First-principles data

r²SCAN run on Hf3CuC [Cmcm] finished: C44 = 73.4 GPa, C55 = 98.3 GPa, C66 = 82.7 GPa
rVV10 run on hexagonal C2SbTeTi4 [P-6m2] finished: atomic volume = 15.5 Å3/atom
r2SCAN, harmonic run on V2AlC MAX phase [P63/mmc] finished: highest r2SCAN phonon frequency = 726 cm-1, lowest r2SCAN vibrational frequency among modes that double the unit cell (negative for an imaginary mode) = 69 cm-1, edge wavenumber ratio ν_high/ν_low for the first gap in the r2SCAN lattice vibration spectrum (1 in the absence of a gap) = 1.61, volumetric heat capacity at 298 K in the harmonic approximation (r2SCAN) = 2.644 MJ/(m³·K)
r²SCAN run on cubic CuPt4Se8 [F-43m] finished: ε″ (interband, 0.5 eV) = 4.8, ε″ (interband, 0.75 eV) = 0.69, ε″ (interband, 1 eV) = 4.4, ε″ (interband, 1.25 eV) = 7.4, ε″ (interband, 1.5 eV) = 12, ε″ (interband, 2 eV) = 13
r2SCAN, at 300 K with vibrations run on LaNiP [P63/mmc] finished: vibrationally corrected r²SCAN volume at 300 K = 19.37 Å3/atom
r²SCAN run on hexagonal Ga3IrRh2Ti3 [P-62m] finished: mean imaginary part of the interband dielectric function from 800 to 2500 nm = 22
r²SCAN run on hexagonal Hf4InMgN2 [P-6m2] finished: number of interstitial electrons per formula unit = 0.02
r2SCAN with spin–orbit coupling run on orthorhombic AlSb3Sr3 [Cmce], hole transport (remark: The undoped crystal's own electrons and holes change the coefficient by 10 μV/K or more up to 10¹⁹ per cm³ at 900 K, and the second set's often at heavier doping and lower temperature too. Those values hang on the gap, and on giving electrons and holes the same relaxation time. r2SCAN usually makes a gap too narrow. HSE06 gives these bands a gap of 0.83 eV) finished: thermopower S with 1e+18 carriers/cm³ at 600 K = 556 uV/K, thermopower S with 1e+19 carriers/cm³ at 600 K = 368 uV/K, thermopower S with 1e+20 carriers/cm³ at 600 K = 182 uV/K, thermopower S with 1e+21 carriers/cm³ at 600 K = 45 uV/K